First-principles data

WRu2Co (P4/mmm); LDA; density of states within about 0.2 eV of the Fermi level 0.837 states/eV per atom; mean Fermi velocity 4.188 10⁵ m/s
MoCoNi$_2$, (001)-oriented film, ~8 Å thick ({0001} of the parent hexagonal lattice); BEEF-vdW; density of states within about 0.2 eV of the Fermi level 0.864 states/eV per atom
Ru$_2$PtPd (P4/mmm), at the lattice parameters of Fe$_2$PtPd; PBEsol; density of states within about 0.2 eV of the Fermi level 1.312 states/eV per atom; mean Fermi velocity 4.192 10⁵ m/s
Nb2Pt3 (Immm); PBEsol; density of states within about 0.2 eV of the Fermi level 0.594 states/eV per atom
Zr6VGa2 (P-62m); vdW-DF3-opt2; density of states within about 0.2 eV of the Fermi level 1.027 states/eV per atom
V$_2$Co$_3$Ni (Cmmm), at 5 GPa; WC; density of states within about 0.2 eV of the Fermi level 1.136 states/eV per atom
Ru3CoNiAl5 (P4mm); r2SCAN; density of states within about 0.2 eV of the Fermi level 0.510 states/eV per atom
Pt$_7$Si (Fm$\bar{3}$m); LDA; density of states within about 0.2 eV of the Fermi level 1.080 states/eV per atom